Computed values

C12H18Fe3N4O18 (P-1) by r2SCAN+U+rVV10 → Bader volume averaged over N sites 13.3 Å3, Bader volume averaged over H sites 2.2 Å3, Bader volume averaged over Fe sites 9.8 Å3, Bader volume averaged over C sites 6.7 Å3, Bader volume averaged over O sites 16.1 Å3
Ti8Mo2Ir (C2/m) by r2SCAN meta-GGA → Bader volume averaged over Ti sites 12.4 Å3, Bader volume averaged over Mo sites 24.3 Å3, Bader volume averaged over Ir sites 29.6 Å3
PaSbH2 (R-3m) by r2SCAN meta-GGA → Bader volume averaged over Pa sites 19.6 Å3, Bader volume averaged over Sb sites 28.2 Å3, Bader volume averaged over H sites 5.6 Å3
1T-titanium ditelluride by r2SCAN+rVV10 → Bader volume averaged over Ti sites 10.9 Å3, Bader volume averaged over Te sites 35.5 Å3
Br₆Cs₂HgTa (Pmmn, orthorhombic) by r2SCAN+rVV10 → Bader volume averaged over Cs sites 39.0 Å3, Bader volume averaged over Hg sites 43.0 Å3, Bader volume averaged over Ta sites 13.5 Å3, Bader volume averaged over Br sites 37.4 Å3
Ag₅Cl₁₂La₂ (P1̄, triclinic) by r2SCAN+rVV10 → Bader volume averaged over Ag sites 18.2 Å3, Bader volume averaged over La sites 20.3 Å3, Bader volume averaged over Cl sites 27.2 Å3
GeIn₄ (C2/m, monoclinic) by r2SCAN meta-GGA → Bader volume averaged over In sites 25.8 Å3, Bader volume averaged over Ge sites 22.6 Å3
CuGe₄Ni₃Sr₂ (P4̄m2, tetragonal) by r2SCAN meta-GGA → Bader volume averaged over Sr sites 17.2 Å3, Bader volume averaged over Ni sites 15.6 Å3, Bader volume averaged over Cu sites 15.0 Å3, Bader volume averaged over Ge sites 19.6 Å3
CoSe₆Ti₃ (R3̄, rhombohedral) by r2SCAN meta-GGA → Bader volume averaged over Co sites 11.6 Å3, Bader volume averaged over Ti sites 9.7 Å3, Bader volume averaged over Se sites 26.4 Å3
MgCr2Pt9 (P4/mmm) by r2SCAN meta-GGA → Bader volume averaged over Mg sites 4.9 Å3, Bader volume averaged over Cr sites 9.4 Å3, Bader volume averaged over Pt sites 17.3 Å3
BrI₅K₆ (C2/m, monoclinic) by r2SCAN+rVV10 → Bader volume averaged over K sites 22.8 Å3, Bader volume averaged over I sites 62.1 Å3, Bader volume averaged over Br sites 51.4 Å3
AuPd₃Sb (C2/c, monoclinic) by r2SCAN meta-GGA → Bader volume averaged over Pd sites 16.0 Å3, Bader volume averaged over Au sites 18.0 Å3, Bader volume averaged over Sb sites 17.7 Å3
YAu2ZnAl (I-4m2) by r2SCAN meta-GGA → Bader volume averaged over Y sites 15.8 Å3, Bader volume averaged over Au sites 28.8 Å3, Bader volume averaged over Zn sites 14.7 Å3, Bader volume averaged over Al sites 8.9 Å3
Co₃ErSi₂ (Imma, orthorhombic) by r2SCAN meta-GGA → Bader volume averaged over Er sites 14.5 Å3, Bader volume averaged over Co sites 13.4 Å3, Bader volume averaged over Si sites 11.9 Å3
Cr₂K₅S₆ (Cc, monoclinic) by r2SCAN+rVV10 → Bader volume averaged over K sites 22.5 Å3, Bader volume averaged over Cr sites 11.3 Å3, Bader volume averaged over S sites 38.2 Å3
CrPd₂Rh (P4/mmm, tetragonal) by r2SCAN meta-GGA → Bader volume averaged over Cr sites 10.3 Å3, Bader volume averaged over Rh sites 15.9 Å3, Bader volume averaged over Pd sites 15.6 Å3
Pd6SiAs2 (P-62m) by r2SCAN meta-GGA → Bader volume averaged over Pd sites 15.8 Å3, Bader volume averaged over Si sites 10.0 Å3, Bader volume averaged over As sites 15.4 Å3
CaPS₄ (P1̄, triclinic) by r2SCAN+rVV10 → Bader volume averaged over Ca sites 14.0 Å3, Bader volume averaged over P sites 10.1 Å3, Bader volume averaged over S sites 31.0 Å3
Eu₄F₁₀K (I4/m, tetragonal) by r2SCAN meta-GGA → Bader volume averaged over K sites 17.5 Å3, Bader volume averaged over Eu sites 17.3 Å3, Bader volume averaged over F sites 15.3 Å3
RhSe₄Ta (Pmn2₁, orthorhombic) by r2SCAN+rVV10 → Bader volume averaged over Rh sites 14.9 Å3, Bader volume averaged over Ta sites 12.9 Å3, Bader volume averaged over Se sites 25.8 Å3
O₆TeY₂ (P321, trigonal) by r2SCAN meta-GGA → Bader volume averaged over Y sites 12.8 Å3, Bader volume averaged over Te sites 8.3 Å3, Bader volume averaged over O sites 14.9 Å3
Cl₈Mg₃Sr (R3̄m, rhombohedral) by r2SCAN+rVV10 → Bader volume averaged over Sr sites 19.5 Å3, Bader volume averaged over Mg sites 5.5 Å3, Bader volume averaged over Cl sites 32.3 Å3
Ni₂PdSc₂ (P4/mbm, tetragonal) by r2SCAN meta-GGA → Bader volume averaged over Sc sites 10.6 Å3, Bader volume averaged over Ni sites 17.2 Å3, Bader volume averaged over Pd sites 22.5 Å3
Al₃PdSc₆ (P2₁/m, monoclinic) by r2SCAN meta-GGA → Bader volume averaged over Sc sites 13.5 Å3, Bader volume averaged over Pd sites 31.1 Å3, Bader volume averaged over Al sites 29.7 Å3
Sc2Nb (C2/m) by r2SCAN meta-GGA → Bader volume averaged over Sc sites 15.7 Å3, Bader volume averaged over Nb sites 34.3 Å3
O₇Sr₃Ta₂ (I4/mmm, tetragonal) by r2SCAN meta-GGA → Bader volume averaged over Sr sites 16.8 Å3, Bader volume averaged over Ta sites 9.8 Å3, Bader volume averaged over O sites 13.9 Å3
Ag₂Ga (Cmcm, orthorhombic) by r2SCAN meta-GGA → Bader volume averaged over Ag sites 17.5 Å3, Bader volume averaged over Ga sites 15.7 Å3
Ir₄PtTi₅ (P4/mmm, tetragonal) by r2SCAN meta-GGA → Bader volume averaged over Ti sites 9.1 Å3, Bader volume averaged over Ir sites 20.7 Å3, Bader volume averaged over Pt sites 21.6 Å3
CoPdGe2 (Pmc21) by r2SCAN meta-GGA → Bader volume averaged over Co sites 11.9 Å3, Bader volume averaged over Pd sites 16.8 Å3, Bader volume averaged over Ge sites 14.7 Å3
4H-BaMnO3 (P63/mmc) by r2SCAN+U → Bader volume averaged over Ba sites 21.1 Å3, Bader volume averaged over Mn sites 6.7 Å3, Bader volume averaged over O sites 12.0 Å3
HfPdTi (I4mm, tetragonal) by r2SCAN meta-GGA → Bader volume averaged over Hf sites 18.5 Å3, Bader volume averaged over Ti sites 12.4 Å3, Bader volume averaged over Pd sites 21.9 Å3
GeTa₂Zn₃ (P6₃/mmc, hexagonal) by r2SCAN meta-GGA → Bader volume averaged over Ta sites 16.7 Å3, Bader volume averaged over Zn sites 12.7 Å3, Bader volume averaged over Ge sites 16.4 Å3